DFT results

Compound	Symmetry	Case	Functional	Bulk modulus B [GPa]
ordered Mg0.25Cd0.25Zn0.5S	Amm2, orthorhombic	-	PBEsol	68
Hf3Co8Ni	R3m	-	r2SCAN	182
Ba5(PO4)3Cl	P63/m	-	r2SCAN	67
CdRhNiPb	F-43m, cubic	-	MACE-MPA-0 (machine-learned potential)	105
Hf6Pd7Al16	Fm-3m, cubic	-	r2SCAN	143
Ag8Al	P-31m, trigonal	-	r2SCAN	106
MgPt6Ga	P4/mmm, tetragonal	-	HSE06	226
Na4Y2ScInTe8	C2/m, monoclinic	-	MACE-MPA-0 (machine-learned potential)	26
ordered Mo0.5W0.5O3	P3, trigonal	SL with (m, n) = (1, 1)	PET-MAD-S 1.6 (machine-learned potential)	87
Ba2HfPtO6	Fm-3m, cubic	-	PBEsol	179
CoAl3	P4/mmm, tetragonal	-	PBEsol	111
ScCuPb	F-43m, cubic	-	PBEsol	85
SrRh4Bi12	Im-3, cubic	-	r2SCAN+rVV10	81
Gd2Au2Sn	P4/mbm, tetragonal	-	r2SCAN	87
CoSi4	P3121, trigonal	-	r2SCAN	133
Ag12Zn3In	P4/mmm	-	r2SCAN	101